At the r²SCAN level, the (102) surface of defect chalcopyrite ZnGa2Se4 (I-4) (ending in ZnGa2Se3 over Se, from the bulk band edges) shows a surface electron affinity (EA) of 4.22 eV. According to LDA, a (010)-oriented surface of Rb2P2MnS6 (P21/c, monoclinic) (slab thickness = 6.1 Å) has a surface electron affinity (EA) of 2.91 eV. According to r²SCAN, a (100)-oriented surface of EuFCl (P4/nmm, tetragonal) (slab thickness = 8.0 Å) has a surface electron affinity (EA) of 1.37 eV. At the vdW-DF-cx level, a (010)-oriented surface of Zn3Hg2S4Se (Cm, monoclinic) (slab thickness = 7.9 Å) shows a surface electron affinity (EA) of 3.91 eV. At the HSE06 level, a (10-11)-oriented surface of MnSrLi3N3 (R-3, rhombohedral) (top layer Li, then N, from the bulk band edges) shows a surface electron affinity (EA) of 0.07 eV. According to HSE06, a (101)-oriented surface of xenotime-type lutetium orthoarsenate (top layer Lu, then 2 O, from the bulk band edges) has a surface electron affinity (EA) of 1.19 eV. At the r²SCAN level, a (21-1)-oriented surface of Y5Gd11O24 (C2, monoclinic) (top layer 3 O, then 3 O, 3 O, 3 O and Gd5Y, from the bulk band edges) shows a surface electron affinity (EA) of 1.76 eV. At the optB86b-vdW level, a 2D sheet of MgPSe3 (R-3, rhombohedral) (3-layer) shows a surface electron affinity (EA) of 3.96 eV.